YAu5 in F-43m; DFT-LDA; density of states within about 0.2 eV of the Fermi level 0.498 states/eV per atom
CuAgZn₂ in Fm-3m; HSE; density of states within about 0.2 eV of the Fermi level 0.215 states/eV per atom; mean Fermi velocity 15.98 10⁵ m/s; shear modulus (Hill average) 28.84 GPa; Young's modulus (Hill average) 78.99 GPa; elastic constant C11 110.5 GPa; elastic constant C12 96.01 GPa